Computed values

compound & symmetry & system & functional & result \\
\hline
alpha-gallium nitride & - & complex formed by Li on the Ga site and the H interstitial (Li$_\text{Ga}$–H$_\text{i}$) & HSE & (1+/0) thermodynamic transition level above the valence band edge 0.08 eV; (1+/0) thermodynamic transition level below the conduction band edge 3.12 eV; (0/1−) thermodynamic transition level above the valence band edge 0.55 eV; (0/1−) thermodynamic transition level below the conduction band edge 2.65 eV \\
CdSnSbP & Cc & Ni on the Sn site (Ni$_\text{Sn}$) & r²SCAN+rVV10 with HSE06 band edges & (0/1−) thermodynamic transition level above the valence band edge 0.28 eV; (0/1−) thermodynamic transition level below the conduction band edge 0.31 eV \\
Hf$_2$N$_2$S & P$\bar{3}$m1 & N-on-S antisite defect (N$_\text{S}$) & r²SCAN with HSE06 band edges & (0/1−) thermodynamic transition level above the valence band edge 0.01 eV; (0/1−) thermodynamic transition level below the conduction band edge 1.75 eV \\
Sc$_2$GeTe$_4$ & C2/m & Sc-on-Ge antisite defect (Sc$_\text{Ge}$) & DD-RSH-CAM & (1+/0) thermodynamic transition level above the valence band edge 0.76 eV; (1+/0) thermodynamic transition level below the conduction band edge 0.00 eV \\